Task: estimate the r2SCAN+rVV10 result for KYTe2 in R-3m.
Answer: ρ 4.55 g/cm3, energy relative to competing phases -161 meV per atom and E_coh 4.23 eV/atom